Calculated properties

crystal & space group & method & remark & total magnetic moment per atom [μB per atom] \\
\hline
MgSe (magnesium selenide) & P4$_{2}$/mnm & HSEsol & - & 0.00 \\
Y$_{3}$Ir$_{3}$SiP$_{2}$ & P$\bar{6}$2m & r2SCAN meta-GGA & - & 0.00 \\
diopside (calcium magnesium disilicate) & - & DFT (PBE) & - & 0.00 \\
TlInBr2 & Fm-3m & r2SCAN+rVV10 & - & 0.00 \\
YbRh$_{2}$Ge$_{2}$ & I4/mmm & r2SCAN meta-GGA & - & 0.00 \\
MgAl2Sb2Se4 & P-3m1 & optB86b-vdW & - & 0.00 \\
Ba$_{2}$TiO$_{4}$ (dibarium titanate) & Fmm2 & r2SCAN meta-GGA & - & 0.00 \\
NaAu(CO3)2 & Cmme & r2SCAN meta-GGA & - & 0.00 \\
LuPdAu$_{2}$ & P4/mmm & r2SCAN meta-GGA & - & 0.00 \\
Hg$_{3}$CdAs$_{2}$I$_{2}$ & Pmc2$_{1}$ & r2SCAN+rVV10 & - & 0.00 \\
Y2Ni2I & P63/mmc & r2SCAN+rVV10 & the magnetic order is undecided & 0.03 \\
Si$_{2}$P$_{6}$O$_{3}$F$_{2}$ & P2 & r2SCAN+rVV10 & - & 0.00 \\
Gd$_{6}$TeO$_{12}$ & R$\bar{3}$ & r2SCAN meta-GGA & - & 0.00 \\
Cs$_{2}$NaVTe$_{4}$ & C2 & r2SCAN+rVV10 & - & 0.00 \\
SmZnTl & P6$_{3}$/mmc & r2SCAN meta-GGA & 4f moments left out & 0.00 \\
HCN & Imm2 & optB86b-vdW & - & 0.00 \\
Na$_{2}$Ti$_{6}$O$_{13}$ (disodium hexatitanate) & C2/m & r2SCAN meta-GGA & - & 0.00 \\
K4LaPtSi3 & Pmmn & r2SCAN meta-GGA & - & 0.00 \\
AgYTe$_{2}$ & R$\bar{3}$m & r2SCAN meta-GGA & - & 0.00 \\
ZnBeGe$_{2}$O$_{6}$ & C222 & r2SCAN meta-GGA & - & 0.00 \\
ordered PBr$_{3.5}$Cl$_{5.5}$ & P1 & r2SCAN+D4 & - & 0.00 \\
KAs4O6Cl & P6/mmm & r2SCAN+rVV10 & - & 0.00 \\
InSCl & R3m & r2SCAN+rVV10 & - & 0.00 \\
LiInW$_{2}$O$_{8}$ (lithium indium double tungstate) & C2/c & HSE06 hybrid DFT & - & 0.00 \\
K2NiMnCl6 & P21/m & r2SCAN+U+rVV10 & - & 0.00 \\
LiBa$_{2}$CuH$_{6}$ & Fm$\bar{3}$m & HSE06 hybrid DFT & - & 0.00 \\
C40 NbSi2 & P6222 & r2SCAN meta-GGA & - & 0.00 \\
SrBi$_{2}$O$_{6}$ & P$\bar{3}$1m & r2SCAN+rVV10 & - & 0.00 \\
Ti$_{4}$SnC$_{3}$ & R$\bar{3}$m & r2SCAN meta-GGA & - & 0.00 \\
AcBC2N2 & P-1 & r2SCAN meta-GGA & - & 0.00 \\
LaRhBi & Pnma & DFT (PBEsol) & - & 0.00 \\
Th2Pt2In & P4/mbm & DFT (PBE) & - & 0.00 \\